Simulation summary

Q: What does DFT (r2SCAN) give for the (001) surface of Ca2Au (space group Pnma) (ending in Ca over Au, Ca and Ca)?
A: The outward relaxation of surface Ca atoms relative to the slab center is -0.01 angstrom.

Q: What does r2SCAN+U+rVV10 give for RbTl2MoBr6 (space group P21/c)?
A: The Curie point temperature is 3.5 K, the mean-field ordering temperature is 4.9 K, the Curie–Weiss temperature is 4.9 K, the total magnon bandwidth W$_{mag}$ is 1.6 meV, the magnon stiffness is 6.7 meV Å² and the exchange stiffness coefficient is 0.02 pJ/m.

Q: What does DFT (r2SCAN) give for the (1 0 1) surface plane of Br$_{2}$Cl$_{4}$K$_{2}$S (space group I4/m, tetragonal) (5.7 Å film)?
A: The surface electron affinity χ is 4.35 eV.

Task: estimate the DFT (r2SCAN) result for FeLiP (space group P4/nmm, tetragonal).
Answer: V/N 14.0 Å3/atom

Q: What does r2SCAN+rVV10 give for ordered W$_{0.75}$Mo$_{0.25}$Te$_{1.5}$Se$_{0.5}$ (space group P$\bar{6}$m2, hexagonal)?
A: The B/G ratio is 1.29, the longitudinal sound velocity is 3.13 km/s, the shear-wave speed c$_{s}$ is 1.93 km/s, the mean sound speed is 2.13 km/s, the θ$_{D}$ is 219 K and the minimum lattice thermal conductivity is 0.46 W/(m K).

Q: What does r2SCAN with HSE06 band edges give for a Si-on-Ga substitution (Si$_{\mathrm{Ga}}$) in CuAu-ordered GaAs$_{0.5}$P$_{0.5}$ (space group P$\bar{4}$m2, tetragonal)?
A: The (+1/0) charge transition level above the VBM is 1.86 eV and the (+1/0) charge transition level below the CBM is 0.03 eV.

Q: What does DFT (r2SCAN) give for In$_{2}$N$_{5}$Y$_{3}$ (space group Immm, orthorhombic)?
A: The a is 3.406 angstrom, the b is 4.838 angstrom, the cell parameter along the c axis is 16.89 angstrom, the theoretical density is 6.757 g/cm^3, the average nearest-neighbor distance ⟨d$_{NN}$⟩ is 2.388 angstrom and the average distance between In and its 6 nearest neighbours is 2.404 angstrom.

Task: estimate the DFT (r2SCAN) result for Sc6InGa2S3 (space group C2/m) (remark: without LO-TO splitting).
Answer: highest optical phonon frequency at Γ 358 cm-1